Calculated properties

crystal	space group	method	result
Pd4Au3Ag2Sn3	P-3m1	PBEsol	unit cell volume 205.8 Å³; number of formula units Z 1; volume per atom 17.15 Å³
V₂AlC MAX phase	P6₃/mmc, #194	SevenNet-l3i5 (machine-learned potential)	conventional cell volume (8 atoms) 96.48 Å³
Mg₁₀TlAl	C2, #5	PET-MAD-S 1.6 (machine-learned potential)	unit cell volume (Z = 2) 530.3 Å³
TiV₅	Cmmm, #65	PBEsol	unit cell volume 162.1 Å³; number of formula units Z 2
LiPtCd₂	Fm3̄m, #225	PBE	cell volume (Z = 4) 283.3 Å³
YHfFe₂CGe₂	Cm, #8	SG4	unit cell volume 203.8 Å³; number of formula units Z 2
Pb2SSe	R-3m	LDA	unit-cell volume (hexagonal axes) 309.1 Å³; number of formula units Z 3; volume per atom 25.76 Å³
TiVSi₄	P2/c, #13	CHGNet 0.3.0 (machine-learned potential)	unit cell volume 160.8 Å³; number of formula units Z 2; volume per atom 13.40 Å³
Pd₂Si	P6₃/mmc, #194	SevenNet-0 (machine-learned potential)	conventional cell volume 86.50 Å³; number of formula units Z 2
Sn₄SiGe₃Se₁₂	P1, #1	r2SCAN+rVV10	unit cell volume (20 atoms) 547.5 Å³
Hf₄PtAg	P4/mmm, #123	HSE06	unit cell volume (6 atoms) 120.9 Å³; volume per atom 20.15 Å³
Ti₃S₅	C2/c, #15	WC	volume of the conventional unit cell 560.9 Å³; number of atoms in the cell 32